Calculated properties

crystal, symmetry, case, method, remark, result
rhombohedral B7NAs6, R3, -, DFT (PBEsol), -, lowest optical phonon at the zone centre (negative if imaginary) 186.3 cm⁻¹; mean electronic relative permittivity 9.943; long-wavelength refractive index (mean over directions) 3.153; birefringence (extraordinary less ordinary index) 0.021
orthorhombic Fe2CoPt3, Cmmm, -, PET-OMat-S (machine-learned potential), -, volume 13.8 Å³ per atom
tetragonal YRu2Sb2, I4/mmm, -, r2SCAN meta-GGA, -, states at the Fermi level 0.44 per eV per atom
amorphous Ta-Zr-La-Te-O (cation ratio Ta:Zr:La:Te = 16:15:5:64), -, -, r²SCAN+rVV10, a learned potential made the glass; this method failed its lab check; its conductivities tend to be low, Allen-Feldman thermal conductivity (100 K) 0.307 W/(m K); Allen-Feldman thermal conductivity (150 K) 0.400 W/(m K); Allen-Feldman thermal conductivity (200 K) 0.466 W/(m K); Allen-Feldman thermal conductivity (250 K) 0.514 W/(m K); Allen-Feldman thermal conductivity (400 K) 0.593 W/(m K); Allen-Feldman thermal conductivity (500 K) 0.618 W/(m K)
tetragonal VCo5Cu2, I4/mmm, -, PET-OMat-S (machine-learned potential), -, volume 11.2 Å³ per atom
Pb3O4, Pbam, electrons, HSE06 with spin–orbit coupling, -, highest power factor over relaxation time (300 K) 5.7 ×10¹⁰ W/(m K² s); highest power factor over relaxation time (600 K) 15 ×10¹⁰ W/(m K² s); highest power factor over relaxation time (900 K) 25 ×10¹⁰ W/(m K² s)
monoclinic KSe3, C2, -, r²SCAN+rVV10, -, magnetic moment 0.00 μB per atom
monoclinic MnAu4, C2/m, -, CHGNet 0.3.0 (machine-learned potential), not the ground state, volume 17.4 Å³ per atom
tetragonal CaAl2Te4, I422, "biaxial ε∥ = +2%, (110) plane", HSE06 hybrid DFT, -, "calculated smallest direct gap 2.160 eV; hole mass (harmonic mean over directions) 0.496 m_e; energy relative to the unstrained cell 5.203 meV/atom; mean in-plane stress, positive in tension 1.299 GPa"
cubic PtSnS, P213, -, HSE06 hybrid DFT, -, volume 19.2 Å³ per atom
triclinic C9H3BrOS2, P-1, -, r²SCAN+rVV10, -, energy above hull 332 meV/atom; cohesive energy 5.36 eV/atom; density 2.10 g/cm³
tetragonal RuCuAl2, P4/mmm, -, r2SCAN meta-GGA, -, nearest neighbours (Cu–Al) 2.57 Å; nearest neighbours (Ru–Al) 2.57 Å
tetragonal CoSe (cobalt(II) selenide), I4/m, -, HSE12, -, calculated band gap 0.00 eV
tetragonal CrGeMoO6, P42nm, -, r²SCAN+U and HSE06, -, largest longitudinal e 0.34 C/m²; largest longitudinal d 1.2 pC/N; largest shear d 2.6 pC/N; size of hydrostatic d 0.1 pC/N; largest longitudinal g 8.2 mV m/N; largest thickness coupling k2 0.2 %
trigonal BiRhTiO6, P312, -, r2SCAN meta-GGA, -, interband ε2 (0.5 eV) 25; interband ε2 (0.75 eV) 29; interband ε2 (1 eV) 24; interband ε2 (1.25 eV) 9.5; interband ε2 (1.5 eV) 2.3; interband ε2 (2 eV) 1.5
cubic MgYAuAg, F-43m, "(110) slab, 4.9 Å thick", HSE12+SOC, -, work function 3.27 eV
Co2PtNi, P4/mmm, "neutral Co vacancy, 32-atom cell", r2SCAN meta-GGA, -, mean outward shift of the defect site's first shell of neighbours -0.002 Å; largest shift of a host atom 0.044 Å
monoclinic C7H8ClNO2, P21/c, -, r²SCAN+rVV10, -, nearest neighbours (H–O) 1.01 Å; nearest neighbours (H–N) 1.04 Å; nearest neighbours (C–H) 1.08 Å; nearest neighbours (C–O) 1.23 Å; nearest neighbours (C–C) 1.38 Å; nearest neighbours (H–Cl) 2.01 Å
orthorhombic Ti4PN2, Cmcm, -, r2SCAN meta-GGA, -, bulk modulus 214 GPa
orthorhombic V12Ga3Sb, Pmmm, -, r2SCAN meta-GGA, -, field gradient Vzz (Sb) 2.74 ×10²¹ V/m²; field gradient's asymmetry (Sb) 0.23; quadrupole coupling size (Sb) 36.0 MHz; highest NQR line (Sb) 10.7 MHz
Hf2ZrTiSe8, P2, "sheet, 1 layer", rev-vdW-DF2, -, surface electron affinity 5.41 eV
Y5Mn2C7, Cmmm, -, r2SCAN meta-GGA, -, log moment slope with log volume 1.81; hydrostatic bulk modulus 106 GPa
triclinic Cs2TlGe3F9, P1, -, r2SCAN meta-GGA, -, magnetic moment 0.00 μB per atom
chalcopyrite magnesium germanium arsenide, -, "migration of the Mg interstitial, ion charge: 2, path: the easiest", r²SCAN on a learned potential's paths, -, migration barrier 0.53 eV
triclinic RbPuH2Br8, P-1, -, r²SCAN+rVV10, -, nearest neighbours (H–Br) 1.45 Å; nearest neighbours (Pu–Br) 2.65 Å; nearest neighbours (Rb–Br) 3.57 Å
tetragonal barium titanate (110)/zinc silicon arsenide (110) heterojunction, -, -, r²SCAN+rVV10 with HSE06 band edges, -, valence offset (film less substrate) -3.38 eV; conduction offset (film less substrate) -1.78 eV
monoclinic Ca2SnSbO6, P21/m, -, HSE06 hybrid DFT, -, calculated band gap 0.00 eV
rhombohedral Sc4Rh2PtGa, R-3m, -, r2SCAN meta-GGA, -, shear modulus 48.7 GPa; Young's modulus 130 GPa; Poisson ratio 0.33; density 7.76 g/cm³; hydrostatic bulk modulus 131 GPa; universal anisotropy index 0.13
tetragonal Mg4Pd5Zn, P4/mmm, -, r2SCAN meta-GGA, -, width of hyperbolic range 0.00 eV; mean interband ε2 from 800 to 2500 nm 23
Hf5MnCo4, P4/mmm, -, PBEsol+DMFT, -, calculated band gap 0.00 eV
RaSrBiAt, R3m, -, r²SCAN+rVV10, -, field gradient Vzz (Bi) 11.1 ×10²¹ V/m²; field gradient's asymmetry (Bi) 0.00; quadrupole coupling size (Bi) 113 MHz; highest NQR line (Bi) 18.8 MHz; field gradient Vzz (At) -9.30 ×10²¹ V/m²; field gradient's asymmetry (At) 0.00
tetragonal Nb5W4Rh, P4/mmm, -, r2SCAN meta-GGA, -, states at the Fermi level 0.57 per eV per atom